- tetragonal Sc2TiAl9 (P4/mmm, no. 123): DFT-r2SCAN orbital-resolved DOS at EF for Sc 3d (eV⁻¹ per Sc atom) 0.40, orbital-resolved DOS at EF for Ti 3d (eV⁻¹ per Ti atom) 0.93, orbital-resolved DOS at EF for Al 3p (eV⁻¹ per Al atom) 0.14
- orthorhombic La3RuC3 (Cmcm, no. 63): DFT-r2SCAN orbital-resolved DOS at EF for La 5d (eV⁻¹ per La atom) 0.53, orbital-resolved DOS at EF for La 4f (eV⁻¹ per La atom) 0.088, orbital-resolved DOS at EF for Ru 4d (eV⁻¹ per Ru atom) 0.96, orbital-resolved DOS at EF for C 2p (eV⁻¹ per C atom) 0.29
- monoclinic Ba2CoNi4Ge4 (C2/m, no. 12): DFT-r2SCAN orbital-resolved DOS at EF for Ba 5d (eV⁻¹ per Ba atom) 0.45, orbital-resolved DOS at EF for Co 3d (eV⁻¹ per Co atom) 0.73, orbital-resolved DOS at EF for Ni 3d (eV⁻¹ per Ni atom) 0.64, orbital-resolved DOS at EF for Ge 4s (eV⁻¹ per Ge atom) 0.037, orbital-resolved DOS at EF for Ge 4p (eV⁻¹ per Ge atom) 0.43
- Sr2Pd4Ga3 (Cmce): DFT-r2SCAN orbital-resolved DOS at EF for Sr 4d (eV⁻¹ per Sr atom) 0.34, orbital-resolved DOS at EF for Pd 4d (eV⁻¹ per Pd atom) 0.20, orbital-resolved DOS at EF for Ga 4s (eV⁻¹ per Ga atom) 0.067, orbital-resolved DOS at EF for Ga 4p (eV⁻¹ per Ga atom) 0.50
- orthorhombic Ba2CuSb3 (Fmmm, no. 69): r2SCAN+rVV10 orbital-resolved DOS at EF for Ba 5d (eV⁻¹ per Ba atom) 0.15, orbital-resolved DOS at EF for Cu 3d (eV⁻¹ per Cu atom) 0.052, orbital-resolved DOS at EF for Sb 5s (eV⁻¹ per Sb atom) 0.048, orbital-resolved DOS at EF for Sb 5p (eV⁻¹ per Sb atom) 0.39
- orthorhombic NiPt (Pmc2_1, no. 26): DFT-r2SCAN orbital-resolved DOS at EF for Ni 3d (eV⁻¹ per Ni atom) 1.17, orbital-resolved DOS at EF for Pt 5d (eV⁻¹ per Pt atom) 0.65
- tetragonal HfPd9Al2 (P4/mmm, no. 123): DFT-r2SCAN orbital-resolved DOS at EF for Hf 5d (eV⁻¹ per Hf atom) 0.32, orbital-resolved DOS at EF for Pd 4d (eV⁻¹ per Pd atom) 0.53, orbital-resolved DOS at EF for Al 3p (eV⁻¹ per Al atom) 0.14
- orthorhombic Na3(CO3)2 (Pnnm, no. 58): DFT-r2SCAN orbital-resolved DOS at EF for C 2p (eV⁻¹ per C atom) 0.00, orbital-resolved DOS at EF for O 2p (eV⁻¹ per O atom) 0.84
- monoclinic CaLa5Se6 (C2/m, no. 12): r2SCAN+rVV10 orbital-resolved DOS at EF for Ca 3d (eV⁻¹ per Ca atom) 0.22, orbital-resolved DOS at EF for La 5d (eV⁻¹ per La atom) 0.82, orbital-resolved DOS at EF for La 4f (eV⁻¹ per La atom) 0.18, orbital-resolved DOS at EF for Se 4p (eV⁻¹ per Se atom) 0.056
- Ca2RhGe (Amm2): DFT-r2SCAN orbital-resolved DOS at EF for Ca 3d (eV⁻¹ per Ca atom) 0.29, orbital-resolved DOS at EF for Rh 4d (eV⁻¹ per Rh atom) 0.53, orbital-resolved DOS at EF for Ge 4s (eV⁻¹ per Ge atom) 0.015, orbital-resolved DOS at EF for Ge 4p (eV⁻¹ per Ge atom) 0.64
- tetragonal Ca2Pd3Ga4Si (P-4m2, no. 115): DFT-r2SCAN orbital-resolved DOS at EF for Ca 3d (eV⁻¹ per Ca atom) 0.35, orbital-resolved DOS at EF for Pd 4d (eV⁻¹ per Pd atom) 0.23, orbital-resolved DOS at EF for Ga 4s (eV⁻¹ per Ga atom) 0.063, orbital-resolved DOS at EF for Ga 4p (eV⁻¹ per Ga atom) 0.44, orbital-resolved DOS at EF for Si 3p (eV⁻¹ per Si atom) 0.23
- cubic V6FeGe (Pm-3, no. 200): DFT-r2SCAN orbital-resolved DOS at EF for V 3d (eV⁻¹ per V atom) 1.08, orbital-resolved DOS at EF for Fe 3d (eV⁻¹ per Fe atom) 0.48, orbital-resolved DOS at EF for Ge 4s (eV⁻¹ per Ge atom) 0.028, orbital-resolved DOS at EF for Ge 4p (eV⁻¹ per Ge atom) 0.15
- monoclinic CoRh6Ga (C2/m, no. 12): DFT-r2SCAN orbital-resolved DOS at EF for Co 3d (eV⁻¹ per Co atom) 1.05, orbital-resolved DOS at EF for Rh 4d (eV⁻¹ per Rh atom) 0.71, orbital-resolved DOS at EF for Ga 4s (eV⁻¹ per Ga atom) 0.033, orbital-resolved DOS at EF for Ga 4p (eV⁻¹ per Ga atom) 0.13
- cubic BaYRh4 (F-43m, no. 216): DFT-r2SCAN orbital-resolved DOS at EF for Ba 5d (eV⁻¹ per Ba atom) 0.22, orbital-resolved DOS at EF for Y 4d (eV⁻¹ per Y atom) 0.22, orbital-resolved DOS at EF for Rh 4d (eV⁻¹ per Rh atom) 0.88
- orthorhombic La3Ni2Si3 (Cmcm, no. 63): DFT-r2SCAN orbital-resolved DOS at EF for La 5d (eV⁻¹ per La atom) 0.46, orbital-resolved DOS at EF for La 4f (eV⁻¹ per La atom) 0.065, orbital-resolved DOS at EF for Ni 3d (eV⁻¹ per Ni atom) 0.51, orbital-resolved DOS at EF for Si 3p (eV⁻¹ per Si atom) 0.43
- Ta4CoP (P4/mcc): DFT-r2SCAN orbital-resolved DOS at EF for Ta 5d (eV⁻¹ per Ta atom) 0.52, orbital-resolved DOS at EF for Co 3d (eV⁻¹ per Co atom) 0.51, orbital-resolved DOS at EF for P 3p (eV⁻¹ per P atom) 0.031
- tetragonal Ca2MgPd3Sn4 (P-4m2, no. 115): DFT-r2SCAN orbital-resolved DOS at EF for Ca 3d (eV⁻¹ per Ca atom) 0.35, orbital-resolved DOS at EF for Pd 4d (eV⁻¹ per Pd atom) 0.26, orbital-resolved DOS at EF for Sn 5s (eV⁻¹ per Sn atom) 0.057, orbital-resolved DOS at EF for Sn 5p (eV⁻¹ per Sn atom) 0.60
- BaNb4O6 (P4/mmm): DFT-r2SCAN orbital-resolved DOS at EF for Ba 5d (eV⁻¹ per Ba atom) 0.031, orbital-resolved DOS at EF for Nb 4d (eV⁻¹ per Nb atom) 0.48, orbital-resolved DOS at EF for O 2p (eV⁻¹ per O atom) 0.044
- BaLaPtTe3 (Cmcm): r2SCAN+rVV10 orbital-resolved DOS at EF for Ba 5d (eV⁻¹ per Ba atom) 0.11, orbital-resolved DOS at EF for La 5d (eV⁻¹ per La atom) 0.24, orbital-resolved DOS at EF for La 4f (eV⁻¹ per La atom) 0.11, orbital-resolved DOS at EF for Pt 5d (eV⁻¹ per Pt atom) 0.99, orbital-resolved DOS at EF for Te 5s (eV⁻¹ per Te atom) 0.010, orbital-resolved DOS at EF for Te 5p (eV⁻¹ per Te atom) 0.46
- YbNi5 (P6/mmm): DFT-r2SCAN orbital-resolved DOS at EF for Yb 5d (eV⁻¹ per Yb atom) 0.23, orbital-resolved DOS at EF for Yb 4f (eV⁻¹ per Yb atom) 3.68, orbital-resolved DOS at EF for Ni 3d (eV⁻¹ per Ni atom) 0.92
- MoNi3Pt12 (P4/mmm): DFT-r2SCAN orbital-resolved DOS at EF for Mo 4d (eV⁻¹ per Mo atom) 1.27, orbital-resolved DOS at EF for Ni 3d (eV⁻¹ per Ni atom) 1.29, orbital-resolved DOS at EF for Pt 5d (eV⁻¹ per Pt atom) 0.89
- monoclinic Y4IrSeS2 (P2/m, no. 10): DFT-r2SCAN orbital-resolved DOS at EF for Y 4d (eV⁻¹ per Y atom) 0.98, orbital-resolved DOS at EF for Ir 5d (eV⁻¹ per Ir atom) 0.28, orbital-resolved DOS at EF for Se 4p (eV⁻¹ per Se atom) 0.090, orbital-resolved DOS at EF for S 3p (eV⁻¹ per S atom) 0.083
- monoclinic Zr20Sn13 (P2/m, no. 10): DFT-r2SCAN orbital-resolved DOS at EF for Zr 4d (eV⁻¹ per Zr atom) 0.77, orbital-resolved DOS at EF for Sn 5s (eV⁻¹ per Sn atom) 0.005, orbital-resolved DOS at EF for Sn 5p (eV⁻¹ per Sn atom) 0.090
- tetragonal V5CoIr4 (P4/mmm, no. 123): DFT-r2SCAN orbital-resolved DOS at EF for V 3d (eV⁻¹ per V atom) 1.27, orbital-resolved DOS at EF for Co 3d (eV⁻¹ per Co atom) 0.41, orbital-resolved DOS at EF for Ir 5d (eV⁻¹ per Ir atom) 0.37